Within Boltzmann equation in r2SCAN+rVV10, tetragonal lead tetrafluoride in I4/mmm (temperature: 300) is found to have a mean relative phonon linewidth at 300 K (BTE, r2SCAN) of 8.68 %.
Na2Mg2Si5O13 in C2/m (temperature: 300) was studied in Boltzmann equation in r2SCAN, where its mean relative phonon linewidth at 300 K (BTE, r2SCAN) equals 2.90 % and its fraction of the phonon thermal conductivity carried by interband tunneling at 300 K (r2SCAN BTE) equals 39.00 %.
tetragonal Mg1 O6 Os2 in P4_2/mnm (temperature: 300, grain: 50) was studied in Boltzmann equation in r2SCAN, where its mean relative phonon linewidth at 300 K (BTE, r2SCAN) equals 0.87 % and its fraction of the phonon thermal conductivity carried by interband tunneling at 300 K (r2SCAN BTE) equals 0.94 %.